First-principles data

compound & symmetry & system & method & result \\
\hline
Ba₄Ta₆O₁₉ & I23 & - & r²SCAN, quasi-harmonic to first order, at constant pressure, with the electrons' part, if any & constant-pressure heat capacity Cp at 300 K computed with the r2SCAN functional 574 J/(mol K) \\
ScPt₉Al₂ & P4/mmm & - & r2SCAN meta-GGA & energy above the ground-state hull 9 meV atom⁻¹; cohesive energy (E_coh) 6.05 eV atom⁻¹; DOS at EF 0.63 per eV per atom; bare electronic specific heat coefficient γ 17.9 mJ/(mol K²); mass density 17.05 g/cc; E_form (SOC) -0.827 eV atom⁻¹ \\
ScZrIr & Pnma & - & r2SCAN meta-GGA & energy above the ground-state hull 0.0 meV atom⁻¹; cohesive energy (E_coh) 6.45 eV atom⁻¹; DOS at EF 0.89 per eV per atom; bare electronic specific heat coefficient γ 6.30 mJ/(mol K²); mass density 8.93 g/cc; E_form (SOC) -0.837 eV atom⁻¹ \\
Mg₄Pd₃Au & R3̄m & - & r2SCAN meta-GGA & energy above the ground-state hull 4 meV atom⁻¹; cohesive energy (E_coh) 3.51 eV atom⁻¹; DOS at EF 0.32 per eV per atom; bare electronic specific heat coefficient γ 6.00 mJ/(mol K²); mass density 7.89 g/cc; E_form (SOC) -0.689 eV atom⁻¹ \\
V₂CuGa & Ama2 & - & PBEsol+DMFT & Sommerfeld coefficient 11.616 mJ/(mol K²) \\
BaGa2Te4 & Cccm & - & r²SCAN+rVV10 & Cv (T = 50 K) 88.2 J/(mol K); Cv (T = 100 K) 137.2 J/(mol K); Cv (T = 200 K) 163.1 J/(mol K); Cv (T = 298 K) 169.4 J/(mol K); Cv (T = 600 K) 172.9 J/(mol K); Cv (T = 1000 K) 174.3 J/(mol K) \\
Zr2FeP2 & C2/m & - & r2SCAN meta-GGA & energy above the ground-state hull 79 meV atom⁻¹; cohesive energy (E_coh) 5.73 eV atom⁻¹; DOS at EF 0.20 per eV per atom; bare electronic specific heat coefficient γ 2.40 mJ/(mol K²); mass density 6.17 g/cc \\
Ta4CoSi & I422 & - & r2SCAN meta-GGA & energy above the ground-state hull 0.0 meV atom⁻¹; cohesive energy (E_coh) 7.30 eV atom⁻¹; DOS at EF 0.77 per eV per atom; bare electronic specific heat coefficient γ 10.98 mJ/(mol K²); mass density 14.29 g/cc; E_form (SOC) -0.444 eV atom⁻¹ \\
Sr3Au2 & R-3 & - & r2SCAN meta-GGA & phonon entropy Sph(50 K) 63.0 J/(mol K); phonon entropy Sph(100 K) 132.0 J/(mol K); phonon entropy Sph(200 K) 213.5 J/(mol K); phonon entropy Sph(298 K) 262.5 J/(mol K); phonon entropy Sph(600 K) 349.0 J/(mol K); phonon entropy Sph(1000 K) 412.5 J/(mol K) \\
Ru₂Al₃ (110) & I4/mmm & d_slab = 4.3 Å & PBEsol+DMFT & Sommerfeld coefficient 13.930 mJ/(mol K²) \\
Sc₄TiPd₅ & P4/mmm & - & r2SCAN meta-GGA & energy above the ground-state hull 31 meV atom⁻¹; cohesive energy (E_coh) 4.94 eV atom⁻¹; DOS at EF 0.76 per eV per atom; bare electronic specific heat coefficient γ 17.9 mJ/(mol K²); mass density 7.23 g/cc \\
TaCo₃ & P6₃/mmc & - & PBEsol+DMFT & Sommerfeld coefficient 10.312 mJ/(mol K²) \\